Simulation summary

YPdAu2 (space group Fmmm) was studied in r2SCAN meta-GGA, where its energy above the convex hull equals 27 meV atom⁻¹, its crystal binding energy relative to isolated atoms equals 4.56 eV per atom, its density of states at the Fermi energy equals 0.33 per eV per atom, its bare Sommerfeld coefficient equals 3.08 mJ/(mol K²), its theoretical density equals 13.02 g/cm3 and its spin-orbit-corrected formation energy per atom equals -0.800 eV per atom.

Within PBEsol+DMFT, LaCo2SiGe (space group No. 107) is found to have a Sommerfeld parameter γ of 10.430 mJ/(mol K²).

Nb6SnIr (space group Pm-3) was studied in PET-OMAD-S (machine-learned potential), where its mean linear thermal expansivity at room temperature equals 7.822 ×10⁻⁶ K⁻¹, its heat-capacity-weighted average of the mode Grüneisen parameters at room temperature equals 1.826, its Cp (300 K) equals 193.84 J/(mol K) and its absolute entropy at 298.15 K equals 288.64 J/(mol K).

FrLiPo (space group No. 129) was studied in r2SCAN+rVV10, where its CV at 50 K equals 43.2 J/(mol K), its CV at 100 K equals 57.3 J/(mol K), its CV at 200 K equals 68.7 J/(mol K), its CV at 298 K equals 71.7 J/(mol K), its CV at 600 K equals 74.1 J/(mol K) and its CV at 1000 K equals 74.4 J/(mol K).

Sr4AuIn3 (space group P4/mmm) was studied in r2SCAN meta-GGA, where its energy above the convex hull equals 46 meV atom⁻¹, its crystal binding energy relative to isolated atoms equals 2.81 eV per atom, its density of states at the Fermi energy equals 0.54 per eV per atom, its bare Sommerfeld coefficient equals 10.16 mJ/(mol K²), its theoretical density equals 5.81 g/cm3 and its spin-orbit-corrected formation energy per atom equals -0.584 eV per atom.

ScRuSbO6 (space group No. 102) was studied in r2SCAN meta-GGA, where its phonon entropy Sph(50 K) equals 5.4 J/(mol K), its phonon entropy Sph(100 K) equals 27.0 J/(mol K), its phonon entropy Sph(200 K) equals 88.2 J/(mol K), its phonon entropy Sph(298 K) equals 146.7 J/(mol K), its phonon entropy Sph(600 K) equals 278.1 J/(mol K) and its phonon entropy Sph(1000 K) equals 387.0 J/(mol K).

FeCo2InGa3 (space group No. 12) was studied in PBEsol+DMFT, where its Sommerfeld parameter γ equals 23.653 mJ/(mol K²).

calcium metatantalate (CaTa2O6) (space group No. 12) was studied in r2SCAN meta-GGA, where its CV at 50 K equals 27.0 J/(mol K), its CV at 100 K equals 75.6 J/(mol K), its CV at 200 K equals 136.8 J/(mol K), its CV at 298 K equals 169.2 J/(mol K), its CV at 600 K equals 206.1 J/(mol K) and its CV at 1000 K equals 216.9 J/(mol K).

amorphous silicon strontium oxynitride (Sr/(Si+Sr) = 0.09, N/(N+O) = 0.6) was studied in r2SCAN+rVV10 (remark: a learned potential made the glass), where its phonon entropy at room temperature equals 1.49 k_B per atom and its zero-point energy (ZPE) equals 105 meV atom⁻¹.

mercuric peroxide (HgO2) (space group No. 12) was studied in r2SCAN+rVV10, where its CV at 50 K equals 22.8 J/(mol K), its CV at 100 K equals 38.1 J/(mol K), its CV at 200 K equals 52.5 J/(mol K), its CV at 298 K equals 60.6 J/(mol K), its CV at 600 K equals 69.9 J/(mol K) and its CV at 1000 K equals 72.9 J/(mol K).

La2Co3 (space group No. 164) was studied in r2SCAN+rVV10, where its energy above the convex hull equals 37 meV atom⁻¹, its crystal binding energy relative to isolated atoms equals 4.69 eV per atom, its density of states at the Fermi energy equals 0.68 per eV per atom, its bare Sommerfeld coefficient equals 8.00 mJ/(mol K²) and its theoretical density equals 6.64 g/cm3.

Within r2SCAN meta-GGA, Ni2Pt (space group No. 12) is found to have an energy above the convex hull of 19 meV atom⁻¹, a crystal binding energy relative to isolated atoms of 5.08 eV per atom, a density of states at the Fermi energy of 1.01 per eV per atom, a bare Sommerfeld coefficient of 7.14 mJ/(mol K²), a theoretical density of 13.99 g/cm3 and a spin-orbit-corrected formation energy per atom of -0.082 eV per atom.

Within PBEsol+DMFT, MnNi2Al4 (space group No. 166) is found to have a Sommerfeld parameter γ of 59.374 mJ/(mol K²).

Ba2Cu(PO4)2 (space group No. 12) was studied in r2SCAN meta-GGA, where its phonon entropy Sph(50 K) equals 26 J/(mol K), its phonon entropy Sph(100 K) equals 83 J/(mol K), its phonon entropy Sph(200 K) equals 186 J/(mol K), its phonon entropy Sph(298 K) equals 269 J/(mol K), its phonon entropy Sph(600 K) equals 450 J/(mol K) and its phonon entropy Sph(1000 K) equals 603 J/(mol K).

The (100) face of Z phase (TaCrN) (d_slab = 12.0 Å) was studied in PBEsol+DMFT, where its Sommerfeld parameter γ equals 6.405 mJ/(mol K²).

LaRhAl4Ge2 (space group P4/mmm) was studied in r2SCAN meta-GGA, where its energy above the convex hull equals 0.0 meV atom⁻¹, its crystal binding energy relative to isolated atoms equals 4.63 eV per atom, its density of states at the Fermi energy equals 0.28 per eV per atom, its bare Sommerfeld coefficient equals 5.20 mJ/(mol K²) and its theoretical density equals 5.49 g/cm3.

Within PBEsol+DMFT, MgZrIrCo (space group P42/mmc) is found to have a Sommerfeld parameter γ of 2.524 mJ/(mol K²).

SrRhTeO6 (space group No. 163) was studied in r2SCAN meta-GGA, where its CV at 50 K equals 27.9 J/(mol K), its CV at 100 K equals 69.3 J/(mol K), its CV at 200 K equals 130.5 J/(mol K), its CV at 298 K equals 167.4 J/(mol K), its CV at 600 K equals 206.1 J/(mol K) and its CV at 1000 K equals 217.8 J/(mol K).

Ca7Si16O39 (space group No. 146) was studied in r2SCAN, harmonic, at constant volume, where its harmonic phonon specific heat Cph at 298 K using the r2SCAN functional equals 992 J/(mol K).

Within r2SCAN meta-GGA, Pt2RhSi (space group No. 12) is found to have an energy above the convex hull of 93 meV atom⁻¹, a crystal binding energy relative to isolated atoms of 5.92 eV per atom, a density of states at the Fermi energy of 0.74 per eV per atom, a bare Sommerfeld coefficient of 6.96 mJ/(mol K²), a theoretical density of 15.13 g/cm3 and a spin-orbit-corrected formation energy per atom of -0.536 eV per atom.

Within PBEsol+DMFT, Nb6GaBi (space group No. 200) is found to have a Sommerfeld parameter γ of 41.752 mJ/(mol K²).

Within r2SCAN meta-GGA, LaNi5Si3 (space group No. 63) is found to have an energy above the convex hull of 0.0 meV atom⁻¹, a crystal binding energy relative to isolated atoms of 5.28 eV per atom, a density of states at the Fermi energy of 0.42 per eV per atom, a bare Sommerfeld coefficient of 9.00 mJ/(mol K²) and a theoretical density of 6.84 g/cm3.

Within r2SCAN+rVV10, amorphous Hf59Al41 oxynitride with 46% N (remark: a learned potential made the glass) is found to have a phonon entropy at room temperature of 2.13 k_B per atom and a zero-point energy (ZPE) of 77.0 meV atom⁻¹.

YTe2S (space group No. 63) was studied in r2SCAN+rVV10, where its energy above the convex hull equals 85 meV atom⁻¹, its crystal binding energy relative to isolated atoms equals 4.39 eV per atom, its density of states at the Fermi energy equals 0.15 per eV per atom, its bare Sommerfeld coefficient equals 1.44 mJ/(mol K²), its theoretical density equals 5.84 g/cm3 and its spin-orbit-corrected formation energy per atom equals -1.281 eV per atom.

Within r2SCAN meta-GGA, NbCo2Ir (space group Ama2) is found to have an energy above the convex hull of 44 meV atom⁻¹, a crystal binding energy relative to isolated atoms of 6.00 eV per atom, a density of states at the Fermi energy of 0.55 per eV per atom, a bare Sommerfeld coefficient of 5.20 mJ/(mol K²), a theoretical density of 12.63 g/cm3 and a spin-orbit-corrected formation energy per atom of -0.254 eV per atom.

Within PBEsol+DMFT, Zr3PtRh2Zn3 (space group No. 189) (with the lattice vectors of Zr3PtNi2Zn3) is found to have a Sommerfeld parameter γ of 15.111 mJ/(mol K²).

BiTiNbO6 (space group No. 1) was studied in r2SCAN meta-GGA, where its CV at 50 K equals 30.6 J/(mol K), its CV at 100 K equals 76.5 J/(mol K), its CV at 200 K equals 140.4 J/(mol K), its CV at 298 K equals 173.7 J/(mol K), its CV at 600 K equals 207.9 J/(mol K) and its CV at 1000 K equals 218.7 J/(mol K).

Within r2SCAN+U, FeO (space group C2/c) is found to have a phonon entropy Sph(50 K) of 1.8 J/(mol K), a phonon entropy Sph(100 K) of 9.6 J/(mol K), a phonon entropy Sph(200 K) of 28.2 J/(mol K), a phonon entropy Sph(298 K) of 43.6 J/(mol K), a phonon entropy Sph(600 K) of 75.4 J/(mol K) and a phonon entropy Sph(1000 K) of 100.0 J/(mol K). Experiment gives FeO (Fm-3m) a standard entropy of 61 J/(mol K) (298 K).

InAlSeS2 (space group No. 36) was studied in r2SCAN+rVV10, where its CV at 50 K equals 32.0 J/(mol K), its CV at 100 K equals 66.0 J/(mol K), its CV at 200 K equals 99.5 J/(mol K), its CV at 298 K equals 111.5 J/(mol K), its CV at 600 K equals 121.0 J/(mol K) and its CV at 1000 K equals 123.5 J/(mol K).

Within r2SCAN meta-GGA, Y2MgIr3Ge4 (space group P-4m2) is found to have an energy above the convex hull of 91 meV atom⁻¹, a crystal binding energy relative to isolated atoms of 5.42 eV per atom, a density of states at the Fermi energy of 0.44 per eV per atom, a bare Sommerfeld coefficient of 10.5 mJ/(mol K²), a theoretical density of 9.69 g/cm3 and a spin-orbit-corrected formation energy per atom of -0.734 eV per atom.

Within r2SCAN meta-GGA, Zr2NS (space group P63/mmc) is found to have an energy above the convex hull of 83 meV atom⁻¹, a crystal binding energy relative to isolated atoms of 6.60 eV per atom, a density of states at the Fermi energy of 0.38 per eV per atom, a bare Sommerfeld coefficient of 3.56 mJ/(mol K²) and a theoretical density of 6.33 g/cm3.

TiIr2Ga (space group No. 123) was studied in PBEsol+DMFT, where its Sommerfeld parameter γ equals 4.840 mJ/(mol K²).